{"formula": "CaSnF₆", "sg": "#225", "xc": "r2SCAN with HSE06 band edges", "remark": "only lower bounds", "n-type doping limit (E_CBM − EF) [eV]": 1.14}
{"formula": "BaZnAsF", "sg": "P4/nmm", "xc": "r2SCAN with HSE06 band edges", "n-type doping limit (E_CBM − EF) [eV]": -0.35}